Computed values

monoclinic Na₃Mg₂PaTe₆ (C2/m) was studied in r2SCAN+rVV10, where its electron density of states mass equals 26 m_e, its effective density of conduction states at 300 K equals 3.3e+21 per cm³, its distance to the next conduction band equals 0.12 eV, its hole mass equals 0.89 m_e, its hole density of states mass equals 1.9 m_e and its effective density of valence states at 300 K equals 6.8e+19 per cm³.
monoclinic Eu₅SiO₄Cl₆ (C2/c) was studied in r2SCAN, where its electron density of states mass equals 0.28 m_e, its effective density of conduction states at 300 K equals 3.7e+18 per cm³, its distance to the next conduction band of its spin equals 0.19 eV, its distance to the conduction bottom of the other spin equals 0.49 eV, its hole density of states mass equals 22 m_e and its effective density of valence states at 300 K equals 2.6e+21 per cm³.
triclinic Er(ClO₄)₃·H₂O (P-1) was studied in r2SCAN, where its electron density of states mass equals 6.7 m_e, its effective density of conduction states at 300 K equals 4.3e+20 per cm³, its distance to the next conduction band equals 0.12 eV, its hole density of states mass equals 27 m_e, its effective density of valence states at 300 K equals 3.4e+21 per cm³ and its distance to the next valence band equals 0.00 eV.
Within r2SCAN+rVV10, triclinic K₂TlRuBr₆ (P-1) is found to have an electron density of states mass of 2.1 m_e, an effective density of conduction states at 300 K of 7.8e+19 per cm³, a distance to the next conduction band of its spin of 0.74 eV, a hole mass of 3.2 m_e, a hole density of states mass of 3.1 m_e and an effective density of valence states at 300 K of 1.4e+20 per cm³.
rucklidgeite (PbBi₂Te₄) was studied in r2SCAN+rVV10, where its electron density of states mass equals 0.23 m_e, its effective density of conduction states at 300 K equals 2.7e+18 per cm³, its distance to the next conduction band equals 0.24 eV, its hole mass equals 0.26 m_e, its hole density of states mass equals 0.29 m_e and its effective density of valence states at 300 K equals 3.9e+18 per cm³.
Ba5Zr2N6 (C2/c) was studied in r2SCAN, where its electron density of states mass equals 0.62 m_e, its effective density of conduction states at 300 K equals 1.2e+19 per cm³, its distance to the next conduction band equals 0.35 eV, its hole mass equals 7.8 m_e, its hole density of states mass equals 7.0 m_e and its effective density of valence states at 300 K equals 4.7e+20 per cm³.
monoclinic AgHfVO₅ (C2/c) was studied in r2SCAN, where its electron density of states mass equals 1.7 m_e, its effective density of conduction states at 300 K equals 5.6e+19 per cm³, its distance to the next conduction band equals 0.16 eV, its hole mass equals 6.3 m_e, its hole density of states mass equals 9.8 m_e and its effective density of valence states at 300 K equals 7.7e+20 per cm³.
Within r2SCAN+U+rVV10, tetragonal V₃As₂O₉ (P4bm) is found to have an electron density of states mass of 8.4 m_e, an effective density of conduction states at 300 K of 6.1e+20 per cm³, a distance to the next conduction band of its spin of 0.00 eV, a hole mass of 16 m_e, a hole density of states mass of 13 m_e and an effective density of valence states at 300 K of 1.2e+21 per cm³.